DFT results

compound & symmetry & system & method & remark & result \\
\hline
monoclinic As$_3$Ba$_3$In$_2$P & C2, No. 5 & at p = 2 GPa & DFT-r2SCAN & - & lowest ω$_{opt}$(Γ) (< 0 if imaginary) 43.84 1/cm \\
tetragonal CaCu$_2$Se$_4$Si & I$\bar{4}$2m, No. 121 & - & DFT-r2SCAN & - & lowest ω$_{opt}$(Γ) (< 0 if imaginary) 38.89 1/cm \\
monoclinic Ga$_2$In$_2$PSb$_3$ & Cm, No. 8 & at p = 6 GPa & SevenNet-l3i5 (machine-learned potential) & - & lowest ω$_{opt}$(Γ) (< 0 if imaginary) 32.82 1/cm \\
tetragonal CCaCuN & P4/nmm, No. 129 & - & DFT-PBEsol & - & lowest ω$_{opt}$(Γ) (< 0 if imaginary) 127.1 1/cm; 300 K lattice-scattering resistivity in the basal plane 30.41 μΩ·cm; phonon contribution to the c-axis resistivity at 300 K 37.65 μΩ·cm; λ$_{ep}$ 0.549; electronic mean free path at T = 300 K 4.297 nm \\
TiRhCuGa & F-43m & - & DFT-PBEsol & - & lowest ω$_{opt}$(Γ) (< 0 if imaginary) 115.7 1/cm \\
orthorhombic BIn$_2$Ir$_2$ & Immm, No. 71 & - & DFT-HSE06 & - & lowest ω$_{opt}$(Γ) (< 0 if imaginary) 82.94 1/cm \\
monoclinic GeMg$_2$O$_6$Sn$_3$ & Cm, No. 8 & - & MACE-MPA-0 (machine-learned potential) & doubtful: it relaxed to a cell whose proportions differ from the given one's by over 8% & lowest ω$_{opt}$(Γ) (< 0 if imaginary) 62.23 1/cm \\
tetragonal AsLaPt & I4$_1$md, No. 109 & - & DFT-PBEsol & - & lowest ω$_{opt}$(Γ) (< 0 if imaginary) 39.08 1/cm \\
Li2AlGaI8 & C2 & -0.75% uniaxial strain along [001] & DFT-PBEsol & - & lowest ω$_{opt}$(Γ) (< 0 if imaginary) 21.67 1/cm; mean high-frequency relative permittivity 3.814; directionally averaged long-wavelength refractive index 1.953 \\
monoclinic CGe$_7$ & Cm, No. 8 & - & GFN1-xTB (tight binding) & - & lowest ω$_{opt}$(Γ) (< 0 if imaginary) -93.09 1/cm \\
hexagonal BiKNaRb & P6$_3$mc, No. 186 & - & DFT (LDA) & - & lowest ω$_{opt}$(Γ) (< 0 if imaginary) 30.02 1/cm \\
NaIrS2 & P-3m1 & - & vdW-DF-cx & - & lowest ω$_{opt}$(Γ) (< 0 if imaginary) 137.3 1/cm \\
tetragonal Ru$_2$Si$_2$Zr & I4/mmm, No. 139 & - & DFT-PBEsol & - & lowest ω$_{opt}$(Γ) (< 0 if imaginary) 104.6 1/cm; 300 K lattice-scattering resistivity in the basal plane 29.02 μΩ·cm; phonon contribution to the c-axis resistivity at 300 K 15.69 μΩ·cm; λ$_{ep}$ 0.435; electronic mean free path at T = 300 K 5.806 nm \\
MgTl2O2 & R-3m & - & DFT (LDA) & - & lowest ω$_{opt}$(Γ) (< 0 if imaginary) 39.03 1/cm \\
hexagonal AsBaCu & P$\bar{6}$m2, No. 187 & at the lattice parameters of BaPdAs & DFT-PBEsol & - & lowest ω$_{opt}$(Γ) (< 0 if imaginary) 88.53 1/cm \\
Ti2CoAl3 & P4/mmm & - & DFT-r2SCAN & - & lowest ω$_{opt}$(Γ) (< 0 if imaginary) 149.8 1/cm \\